Calculated properties

r2SCAN predicts that tetragonal copper(III) fluoride (space group I4/mcm) has a volume of the unit cell of 196.5 Å³ and a number of formula units Z of 4.